Simulation summary

Calculations on spinel CdSc2S4 with r2SCAN yield a unit cell volume of 1251 Å³ and a number of formula units Z of 8.

Calculations on Ta5W (space group P-1) with HSE06 yield a unit cell volume (6 atoms) of 106.2 Å³ and a volume per atom of 17.70 Å³.

With r2SCAN+U, we obtain for CoIBr (space group I2_12_12_1) a unit cell volume (12 atoms) of 422.6 Å³.

With PET-OMAD-S (machine-learned potential), we obtain for Pt5AuIn2 (space group I4/mmm) a unit cell volume of 258.3 Å³ and a number of formula units Z of 2.

With HSE06, we obtain for LuAg2GaS4 (space group I-4) a unit cell volume of 384.0 Å³, a number of atoms in the cell of 16 and a volume per atom of 24.00 Å³.

With MACE-MPA-0 (machine-learned potential), we obtain for Ni2RhTe4 (space group C2/m) a unit cell volume of 300.4 Å³ and a number of atoms in the cell of 14.

With MACE-MPA-0 (machine-learned potential), we obtain for MgZn2O3 (space group P3m1) a unit cell volume of 148.2 Å³, a number of atoms in the cell of 12 and a volume per atom of 12.35 Å³.

With r2SCAN+rVV10, we obtain for C12H17BO4S (space group P-1) a unit cell volume of 632.1 Å³ and a number of formula units Z of 2.

Calculations on potassium peroxydicarbonate (KCO3) (space group R-3c) with PBEsol yield a unit cell volume (hexagonal axes) of 525.8 Å³ and a number of formula units Z of 6.

Calculations on Ga4B3Sb7 (space group R3m) with PBEsol yield a unit cell volume (hexagonal axes, 42 atoms) of 996.0 Å³.

Calculations on ordered Zr1.5Ti0.5Ga (space group Cmmm) with r2SCAN yield a unit cell volume (12 atoms) of 231.2 Å³ and a volume per atom of 19.27 Å³.

With HSE06, we obtain for CdHgO2 (space group R-3m) a unit cell volume (hexagonal axes) of 202.1 Å³ and a number of formula units Z of 3.